Calculated properties

Task: estimate the rev-vdW-DF2 result for Hg5S4O14 [No. 2].
Answer: magnetic moment per formula unit 0.00 μB

Q: What does PBE give for Li4Si [No. 166]?
A: The magnetic moment is 0.00 μB per formula unit.

Task: estimate the HSEsol result for Fe3Co4Ni3 [No. 156] (remark: another spin order may be lower).
Answer: net moment 18.86 μB/formula unit

Q: What does r2SCANh give for HgSO4 [No. 5]?
A: The total magnetic moment is 0.00 μB/formula unit.

Q: What does r2SCAN give for HfTi2VO8 [No. 8] (remark: another spin order may be lower)?
A: The total magnetic moment is 1.00 μB/formula unit.

Q: What does HSE06 give for Er4Si3 [No. 220] (remark: 4f moments left out)?
A: The magnetic moment is 0.00 μB/formula unit.

Task: estimate the HSE06 result for TlInThF6 [No. 174].
Answer: total spin moment 0.00 μB per formula unit

Task: estimate the r2SCAN result for RbKNa4P2 [No. 123].
Answer: magnetic moment 0.00 μB per formula unit

Task: estimate the r2SCAN+U result for ZnMnO2 [No. 26].
Answer: net moment per formula unit 0.00 μB

Q: What does PBEsol give for Nb3VS8 [No. 187] (remark: another spin order may be lower)?
A: The total magnetic moment per formula unit is 0.79 Bohr magnetons.

Task: estimate the r2SCAN result for Cs2Na2IrO4 [No. 12].
Answer: net magnetic moment 0.00 μB/formula unit

Q: What does r2SCAN give for CaEuAl8 [Cmmm] (remark: another spin order may be lower)?
A: The net moment is 6.95 μB/formula unit.

Q: What does OFR2 give for Mn2Au [No. 139]?
A: The net magnetic moment is 0.00 μB/formula unit.

Task: estimate the r2SCAN+rVV10 result for MgCd4O5 [No. 139].
Answer: magnetic moment per formula unit 0.00 μB

Task: estimate the r2SCAN+rVV10 result for YPdBr6 [No. 2].
Answer: magnetic moment 0.00 μB/formula unit

Q: What does vdW-DF-cx give for Fe5CoSi2 [P-4m2]?
A: The total magnetic moment per formula unit is 9.19 μB.